First-principles data

| crystal | space group | system | functional | remark | result |
|---|---|---|---|---|---|
| cubic barium difluoride | - | holes | r2SCAN+SOC | The holes are so heavy that they may hop rather than move in bands, which the calculation assumes | highest power factor normalised by the relaxation time at 300 K 33 ×10¹⁰ W/(m K² s); highest power factor normalised by the relaxation time at 600 K 31 ×10¹⁰ W/(m K² s); highest power factor normalised by the relaxation time at 900 K 30 ×10¹⁰ W/(m K² s) |
| Cd4NaP3 | R-3m | holes | r2SCAN+SOC | The undoped crystal's own electrons and holes change the coefficient by 10 μV/K or more up to 10¹⁸ per cm³ at 600 K and up to 10¹⁹ at 900 K, and the second set's often at heavier doping and lower temperature too. Those values, of which some even have their sign reversed, hang on the gap, and on giving electrons and holes the same relaxation time. r2SCAN usually makes a gap too narrow. HSE06 gives these bands a gap of 0.65 eV | highest power factor normalised by the relaxation time at 300 K 7.2 ×10¹⁰ W/(m K² s); highest power factor normalised by the relaxation time at 600 K 18 ×10¹⁰ W/(m K² s); highest power factor normalised by the relaxation time at 900 K 37 ×10¹⁰ W/(m K² s) |
| tetragonal barium dioxide | I4/mmm | holes | r2SCAN+SOC | - | highest power factor normalised by the relaxation time at 300 K 25 ×10¹⁰ W/(m K² s); highest power factor normalised by the relaxation time at 600 K 65 ×10¹⁰ W/(m K² s); highest power factor normalised by the relaxation time at 900 K 92 ×10¹⁰ W/(m K² s) |
| CdZnSn2As4 | I-4 | electrons | r2SCAN+SOC | The undoped crystal's own electrons and holes change the coefficient by 10 μV/K or more up to 10¹⁸ per cm³ at 600 K and up to 10¹⁸ at 900 K, and the second set's often at heavier doping and lower temperature too. Those values hang on the gap, and on giving electrons and holes the same relaxation time. r2SCAN usually makes a gap too narrow. HSE06 gives these bands a gap of 0.45 eV | highest power factor normalised by the relaxation time at 300 K 0.43 ×10¹⁰ W/(m K² s); highest power factor normalised by the relaxation time at 600 K 1.8 ×10¹⁰ W/(m K² s); highest power factor normalised by the relaxation time at 900 K 5.4 ×10¹⁰ W/(m K² s) |
| Pt2GeO6 | C2/m | electrons | r2SCAN+SOC | - | maximum S²σ/τ at 300 K for abs(S) ≥ 100 μV/K 4.7 ×10¹⁰ W/(m K² s) |
| Ir2TaScSb2 | Pmn2_1 | electrons | r2SCAN+SOC | The undoped crystal's own electrons and holes change the coefficient by 10 μV/K or more up to 10¹⁹ per cm³ at 900 K, and the second set's often at heavier doping and lower temperature too. Those values hang on the gap, and on giving electrons and holes the same relaxation time. HSE06 gives these bands a gap of 1.12 eV | maximum S²σ/τ at 300 K for abs(S) ≥ 100 μV/K 3.5 ×10¹⁰ W/(m K² s) |
| HgMgSi2As4 | I-4 | holes | r2SCAN+SOC | The undoped crystal's own electrons and holes change the coefficient by 10 μV/K or more up to 10¹⁸ per cm³ at 900 K, and the second set's often at heavier doping and lower temperature too. Those values hang on the gap, and on giving electrons and holes the same relaxation time. r2SCAN usually makes a gap too narrow. HSE06 gives these bands a gap of 1.46 eV | maximum S²σ/τ at 300 K for abs(S) ≥ 100 μV/K 21 ×10¹⁰ W/(m K² s) |
| In3AsTe3 | Cm | holes | r2SCAN+SOC | The undoped crystal's own electrons and holes change the coefficient by 10 μV/K or more up to 10¹⁸ per cm³ at 300 K, up to 10¹⁹ at 600 K and up to 10²⁰ at 900 K, and the second set's often at heavier doping and lower temperature too. Those values, of which some even have their sign reversed, hang on the gap, and on giving electrons and holes the same relaxation time. r2SCAN usually makes a gap too narrow. HSE06 gives these bands a gap of 0.37 eV | highest power factor normalised by the relaxation time at 300 K 7.7 ×10¹⁰ W/(m K² s); highest power factor normalised by the relaxation time at 600 K 17 ×10¹⁰ W/(m K² s); highest power factor normalised by the relaxation time at 900 K 22 ×10¹⁰ W/(m K² s) |
| ScRbS2 | R-3m | electrons | HSE06+SOC | - | highest power factor normalised by the relaxation time at 300 K 13 ×10¹⁰ W/(m K² s); highest power factor normalised by the relaxation time at 600 K 36 ×10¹⁰ W/(m K² s); highest power factor normalised by the relaxation time at 900 K 64 ×10¹⁰ W/(m K² s) |
| YBiB2O6 | R-3 | electrons | r2SCAN+SOC | - | highest power factor normalised by the relaxation time at 300 K 13 ×10¹⁰ W/(m K² s); highest power factor normalised by the relaxation time at 600 K 20 ×10¹⁰ W/(m K² s); highest power factor normalised by the relaxation time at 900 K 18 ×10¹⁰ W/(m K² s) |
| Ca2Pd(PO4)2 | C2/m | electrons | r2SCAN+SOC | - | highest power factor normalised by the relaxation time at 300 K 22 ×10¹⁰ W/(m K² s); highest power factor normalised by the relaxation time at 600 K 30 ×10¹⁰ W/(m K² s); highest power factor normalised by the relaxation time at 900 K 34 ×10¹⁰ W/(m K² s) |
| B6As | R-3m | holes | r2SCAN+SOC | - | highest power factor normalised by the relaxation time at 300 K 31 ×10¹⁰ W/(m K² s); highest power factor normalised by the relaxation time at 600 K 97 ×10¹⁰ W/(m K² s); highest power factor normalised by the relaxation time at 900 K 140 ×10¹⁰ W/(m K² s) |
| Bi3SbSe6 | P2_1/m | electrons | HSE06+SOC | - | highest power factor normalised by the relaxation time at 300 K 6.1 ×10¹⁰ W/(m K² s); highest power factor normalised by the relaxation time at 600 K 11 ×10¹⁰ W/(m K² s); highest power factor normalised by the relaxation time at 900 K 14 ×10¹⁰ W/(m K² s) |
| TiMgN2 | Pnma | holes | r2SCAN+SOC | The undoped crystal's own electrons and holes change the coefficient by 10 μV/K or more up to 10¹⁸ per cm³ at 900 K, and the second set's often at heavier doping and lower temperature too. Those values hang on the gap, and on giving electrons and holes the same relaxation time. r2SCAN usually makes a gap too narrow. HSE06 gives these bands a gap of 1.65 eV | highest power factor normalised by the relaxation time at 300 K 3.4 ×10¹⁰ W/(m K² s); highest power factor normalised by the relaxation time at 600 K 9.5 ×10¹⁰ W/(m K² s); highest power factor normalised by the relaxation time at 900 K 17 ×10¹⁰ W/(m K² s) |
| ZrScCuSe4 | Imma | holes | HSE06+SOC | - | maximum S²σ/τ at 300 K for abs(S) ≥ 100 μV/K 4.7 ×10¹⁰ W/(m K² s); maximum S²σ/τ at 600 K for abs(S) ≥ 100 μV/K 15 ×10¹⁰ W/(m K² s); maximum S²σ/τ at 900 K for abs(S) ≥ 100 μV/K 31 ×10¹⁰ W/(m K² s) |
| Mg2CaAs2 | P-3m1 | electrons | r2SCAN+SOC | - | highest power factor normalised by the relaxation time at 300 K 21 ×10¹⁰ W/(m K² s); highest power factor normalised by the relaxation time at 600 K 51 ×10¹⁰ W/(m K² s); highest power factor normalised by the relaxation time at 900 K 81 ×10¹⁰ W/(m K² s) |
| In2SiTe | I-42d | holes | HSE06+SOC | - | maximum S²σ/τ at 300 K for abs(S) ≥ 100 μV/K 6.0 ×10¹⁰ W/(m K² s); maximum S²σ/τ at 600 K for abs(S) ≥ 100 μV/K 22 ×10¹⁰ W/(m K² s) |
| CaC2O2N2 | R3c | holes | HSE06+SOC | - | highest power factor normalised by the relaxation time at 300 K 25 ×10¹⁰ W/(m K² s); highest power factor normalised by the relaxation time at 600 K 22 ×10¹⁰ W/(m K² s); highest power factor normalised by the relaxation time at 900 K 21 ×10¹⁰ W/(m K² s) |
| MgKP | P4/nmm | electrons | HSE06+SOC | - | maximum S²σ/τ at 300 K for abs(S) ≥ 100 μV/K 1.9 ×10¹⁰ W/(m K² s); maximum S²σ/τ at 600 K for abs(S) ≥ 100 μV/K 5.5 ×10¹⁰ W/(m K² s) |
| LiInGeO4 | Pnma | electrons | r2SCAN+SOC | - | highest power factor normalised by the relaxation time at 600 K 6.7 ×10¹⁰ W/(m K² s); highest power factor normalised by the relaxation time at 900 K 12 ×10¹⁰ W/(m K² s) |
| Ba3MgNb2O9 | P-3m1 | holes | HSE06+SOC | - | highest power factor normalised by the relaxation time at 300 K 35 ×10¹⁰ W/(m K² s); highest power factor normalised by the relaxation time at 600 K 56 ×10¹⁰ W/(m K² s); highest power factor normalised by the relaxation time at 900 K 64 ×10¹⁰ W/(m K² s) |
| HgCu2SiSeS3 | Cm | holes | HSE06+SOC | - | maximum S²σ/τ at 300 K for abs(S) ≥ 100 μV/K 23 ×10¹⁰ W/(m K² s) |
| half-Heusler BiNiY | - | holes | r2SCAN+SOC | The undoped crystal's own electrons and holes change the coefficient by 10 μV/K or more up to 10¹⁸ per cm³ at 300 K, up to 10¹⁹ at 600 K and up to 10²⁰ at 900 K, and the second set's often at heavier doping and lower temperature too. Those values, of which some even have their sign reversed, hang on the gap, and on giving electrons and holes the same relaxation time. HSE06 gives these bands a gap of 0.17 eV | highest power factor normalised by the relaxation time at 300 K 5.5 ×10¹⁰ W/(m K² s); highest power factor normalised by the relaxation time at 600 K 15 ×10¹⁰ W/(m K² s); highest power factor normalised by the relaxation time at 900 K 27 ×10¹⁰ W/(m K² s) |
| alpha-beryllium diiodide | Ibam | holes | r2SCAN+SOC | - | maximum S²σ/τ at 300 K for abs(S) ≥ 100 μV/K 5.2 ×10¹⁰ W/(m K² s) |